First-principles data

potassium vanadium telluride (KVTe2) (No. 11) / PBE / magnetic moment per atom 0.50 μB/atom
BiSbS2I2 (No. 31) / r2SCAN / magnetic moment per atom 0.00 μB/atom
protactinium uranium titanium oxide (PaUTiO6) (No. 2) / r2SCAN / magnetic moment per atom 0.33 μB/atom
Ba2CdTeO6 (No. 225) / PBE / magnetic moment per atom 0.00 μB/atom
Re-Fe-Al compound ReFeAl4 (No. 22) / r2SCAN / magnetic moment per atom 0.00 μB/atom
Ge3S4F4 (No. 81) / r2SCAN+rVV10 / magnetic moment per atom 0.00 μB/atom
potassium ruthenium bromide (K2RuBr6) (No. 139) / r2SCAN / magnetic moment per atom 0.00 μB/atom
Ni2InRuO6 (R3) / r2SCAN+U / magnetic moment per atom 0.10 μB/atom